{"formula": "Bi₂CuF₁₂", "sg": "P1̄, No. 2", "xc": "r2SCAN+rVV10", "bulk-to-shear modulus ratio": 1.66, "longitudinal wave speed cL [km s⁻¹]": 2.97, "transverse elastic wave velocity vt [km s⁻¹]": 1.72, "Debye-averaged speed of sound [km s⁻¹]": 1.91, "Debye temperature θD [K]": 240, "minimum phonon thermal conductivity [W m⁻¹ K⁻¹]": 0.64}
{"formula": "rhombohedral SnTe", "case": "electrons as charge carriers", "xc": "HSE06 with spin–orbit coupling", "Seebeck coefficient (1e+20 cm⁻³ doping, 300 K) [μV K⁻¹]": -72, "Seebeck coefficient (1e+21 cm⁻³ doping, 300 K) [μV K⁻¹]": -49}